First-principles data

formula  space group  theory  remark  result
La1 Mo1 N3  Cmcm, orthorhombic  r2SCAN+SOC  -  unit-cell volume (20 atoms) 304.6 Å³
B1 Ga1 O4 Sn1  Pnma, orthorhombic  r2SCAN+rVV10  -  volume of the conventional unit cell (28 atoms) 333.2 Å³
Cu2 Se3 Ti1  Pmmn, orthorhombic  r2SCAN+rVV10  -  unit cell volume 256.3 Å³; number of formula units Z 2
Nb1 S1 Se1  P-3m1, trigonal  PBE+D3(BJ)  -  conventional cell volume 119.7 Å³; number of atoms in the cell 6
Al1 Au2 Zr1  Fm-3m, cubic  r2SCAN+rVV10  -  volume of the unit cell (16 atoms) 285.9 Å³
Nb1 Ta1 Tc2  Fm-3m, cubic  r2SCAN meta-GGA  -  unit-cell volume 255.7 Å³; number of formula units Z 4
beta-Ag3SI  -  vdW-DF2  -  volume of the conventional unit cell 136.7 Å³; number of atoms in the cell 5
Mg2InGe  P21/m  r2SCAN meta-GGA  -  volume of the unit cell 171.7 Å³; number of atoms in the cell 8
As4 In2 Mg1 Sn1  Fmm2, orthorhombic  r2SCAN meta-GGA  -  volume of the unit cell (Z = 4) 897.6 Å³
F6 In1 Sr1  Fm-3m, cubic  HSE06 hybrid DFT  -  conventional cell volume (Z = 4) 722.9 Å³
Ba2 Ga1 O6 Os1  Fm-3m, cubic  r2SCAN meta-GGA  not the ground state  conventional cell volume 512.3 Å³; number of formula units Z 4
Ge1 Hf2 Si1 Te8  Pmmm, orthorhombic  r2SCAN meta-GGA  -  unit-cell volume 376.3 Å³; number of formula units Z 1
Hf3 N4 Nb1  C2/m, monoclinic  r2SCAN meta-GGA  -  cell volume V (Z = 2) 182.1 Å³; volume per atom 11.38 Å³
Cu2 Sr1 Zn2 Zr1  P-3m1, trigonal  DFT (PBEsol)  -  unit-cell volume 115.7 Å³; number of formula units Z 1
As2 Au3 Ba6 Sb1  Immm, orthorhombic  HSE06 hybrid DFT  -  cell volume V (24 atoms) 791.9 Å³; volume per atom 33.00 Å³
cubic SrF2  -  r2SCAN0  -  unit-cell volume 191.9 Å³; number of formula units Z 4
S6 Si5  C2/m, monoclinic  r2SCAN meta-GGA  -  unit-cell volume (22 atoms) 398.1 Å³
Cd1 Hg1 Te2  Pnma, orthorhombic  PET-OMAD-S (machine-learned potential)  -  volume of the conventional unit cell 646.7 Å³; number of formula units Z 4; volume per atom 40.42 Å³
Mo1 P3 Ta1 W1  P3m1, trigonal  PET-OMat-S (machine-learned potential)  -  unit cell volume (6 atoms) 89.93 Å³
Ag1 Er1 Si1  P-62m, hexagonal  MACE-MPA-0 (machine-learned potential)  -  unit cell volume (9 atoms) 176.9 Å³
Al4Si2SeS  I-4  HSE12  -  unit cell volume (16 atoms) 357.0 Å³; volume per atom 22.31 Å³
S2 Ti1  Cm, monoclinic  HSE06+D3(BJ)  -  unit cell volume (Z = 2) 108.3 Å³; volume per atom 18.05 Å³
C2 Mg1  P42/mnm, tetragonal  DFT (PBEsol)  -  unit cell volume (Z = 2) 75.42 Å³
Mn1 Se1  P63/mmc, hexagonal  MACE-MPA-0 (machine-learned potential)  -  cell volume V (Z = 2) 80.52 Å³
TmIn3  Pm-3m  SCAN  -  volume of the unit cell 94.16 Å³; number of formula units Z 1
FrYSe2  R-3m  r2SCAN meta-GGA  -  volume of the unit cell (hexagonal axes, Z = 3) 401.5 Å³; volume per atom 33.45 Å³
Au1 Ba2 Ir1  Fm-3m, cubic  DFT (PBE)  -  conventional cell volume 464.8 Å³; number of atoms in the cell 16
Ac1 Nb1 O4  P21/c, monoclinic  r2SCAN+rVV10  -  unit cell volume (Z = 4) 375.1 Å³; volume per atom 15.63 Å³
C1 Mo1 N4 Nb4  P3m1, trigonal  DFT (PBEsol)  -  conventional cell volume (Z = 1) 106.1 Å³
Hg6 S5 Se1  R3m, rhombohedral  PET-OMAD-S (machine-learned potential)  -  volume of the unit cell (hexagonal axes) 931.6 Å³; number of atoms in the cell 36
MnNiO2  Cmmm  N12  -  unit-cell volume (Z = 4) 147.1 Å³
Gd1 Pd1  Cmcm, orthorhombic  PET-OMat (a learned potential that was trained on PBE), at its own relaxed structure and not DFT's  -  volume of the conventional unit cell 187.5 Å³; number of atoms in the cell 8